Calculations on BaEr2CoO5 (space group Immm) with r2SCAN+U (remark: 4f levels left out) yield a distance to the convex hull of 17 meV/atom, a ρ of 8.35 g/cm3 and a total magnetization excluding 4f moments of 0.00 μB per formula unit.
Calculations on NaPt3B (space group P6/mmm) with DFT (r2SCAN) yield a second-order elastic constant C11 of 270 GPa, a second-order elastic constant C12 of 130 GPa, a second-order elastic constant C13 of 92.3 GPa, a second-order elastic constant C33 of 405 GPa and a second-order elastic constant C44 of 11.0 GPa.
With PET-OMAD-S (machine-learned potential), we obtain for LiIrS₂ (space group P6₃/mmc) (remark: without LO-TO splitting) a highest-frequency Γ mode without LO–TO splitting of 358 cm-1.
With hybrid DFT (HSE06), we obtain for MgMn(CO₃)₂ (space group R3̄) a max. abs. magnetic moment per Mn atom (within atomic spheres) of 4.33 μ_B.
With r2SCAN+rVV10, we obtain for C6H13NO2 (space group P1) a distance to the convex hull of 63 meV/atom, a cohesive energy of 4.34 eV atom⁻¹ and a ρ of 1.30 g/cm3.
Calculations on Cu₂AsCl₆ (space group C2/c) with DFT (r2SCAN) yield a Curie temp. of 47 K, a magnetic transition temperature from mean-field theory (MFT) of 123 K, a θ_CW of 123 K and a bandwidth of spin-wave excitations of 266 meV.
With r2SCAN+rVV10, we obtain for TiO₂ (101) (I4₁/amd)/SiO₂ (110) (I4̄2d) a minimum distance across the interface d_min of 1.65 Å.
With DFT (r2SCAN), we obtain for ZrMoN (space group P4/nmm) a ρ_ph(300 K) along the best-conducting direction (r2SCAN) of 18.36 uOhm cm, a maximum-to-minimum directional resistivity ratio from the r²SCAN functional of 1.15, a ρ_ph(77 K) from Ziman's formula with r2SCAN of 1.71 uOhm cm, a temperature coefficient of the phonon-limited resistivity at 300 K in r2SCAN of 0.423 % per K, a r2SCAN Drude scattering time τ at 300 K of 10.1 fs and a Drude plasma frequency calculated with r2SCAN of 5.01 eV.